- MgSb2Te4 (R-3m): r2SCAN shifted to the HSE06 gap+SOC refractive index extrapolated to infinite wavelength 4.71, optical permittivity ε_opt 22.2, 589 nm refractive index 5.34, long-wavelength Δn 0.439, birefringence Δn at 589 nm 0.389, threshold energy for direct absorption of 1 per micrometer 0.64 eV
- SrGaTaO₅ (C2/c): HSE06 computed Eg (direct) 5.34 eV, calculated density 6.33 g/cc, formation energy ΔEcp relative to the most competing phases -12 meV/atom
- La₃YFe₄O₁₂ (Pm): r2SCAN+U energy above the convex hull 12 meV/atom, calculated density 6.36 g/cc
- tetragonal yttrium tantalate (I4₁/a), Hᵢ: HSE06 E(1+/1-) - E_VBM 4.12 eV, E_CBM - E(1+/1-) 1.93 eV